DFT results

Formula, Symmetry, Theory, Result
tetragonal ThCaN2, "I41/amd, #141", r2SCAN meta-GGA, unit cell volume (Z = 4) 267.8 Å³
rhombohedral NbLi2SbO6, "R3, #146", SevenNet-0 (machine-learned potential), "volume of the unit cell (hexagonal axes, 30 atoms) 326.7 Å³"
cubic Ni5Mn4Li3Ge4, "P-43m, #215", r2SCAN meta-GGA, unit cell volume (Z = 1) 196.0 Å³; volume per atom 12.25 Å³
rhombohedral GaAlLa2O6, "R-3, #148", MACE-MPA-0 (machine-learned potential), unit cell volume (hexagonal axes) 349.3 Å³; number of atoms in the cell 30
orthorhombic IrCu5, "Cmmm, #65", GGA-PBEsol, unit cell volume 142.6 Å³; number of formula units Z 2
trigonal Cd4SeTe3, "P3m1, #156", SevenNet-0 (machine-learned potential), conventional cell volume 278.4 Å³; number of formula units Z 1; volume per atom 34.80 Å³
BaSrTi2O6, Cm, MACE-MPA-0 (machine-learned potential), conventional cell volume 258.0 Å³; number of atoms in the cell 20
trigonal InLiCs2F6, "P-3m1, #164", r2SCAN meta-GGA, conventional cell volume 183.7 Å³; number of formula units Z 1
trigonal Nb2SSe3, "P3m1, #156", PBE+D3(BJ), unit cell volume 123.4 Å³; number of formula units Z 1
KAlO2, C2, vdW-DF3-opt1, cell volume 295.6 Å³; number of formula units Z 4
rhombohedral Cs7B12H12, "R-3m, #166", r2SCAN meta-GGA, "cell volume V (hexagonal axes, Z = 3) 2389 Å³; volume per atom 25.69 Å³"
Bi6CrO12, R-3, r2SCAN meta-GGA, "volume of the unit cell (hexagonal axes, 57 atoms) 836.2 Å³; volume per atom 14.67 Å³"